Computed values

DFT-r2SCAN gives the (110) surface of DyFe4Al8 (I4/mmm) (ending in half a plane of Fe over 2 Al) a tensile surface stress averaged over directions of 0.7 N/m.
DFT-r2SCAN gives the (010) surface of LaGaOS2 (Pbcm) (ending in S over La) a tensile surface stress averaged over directions of 1.1 N/m.